Simulation summary

HSE06 hybrid DFT gives BeHgSiGeAs4 (No. 3) (2/2 superlattice) a mean distance from Si to its 4 nearest neighbours of 2.376 Å and a mean distance from Ge to its 4 nearest neighbours of 2.440 Å.